Simulation summary

## K3AlF6 in Fm-3m
DFT-r2SCAN results
electronic permittivity by r2SCAN: 1.92

## Li2W2O7 in P-1
DFT-r2SCAN results
electronic permittivity by r2SCAN: 3.48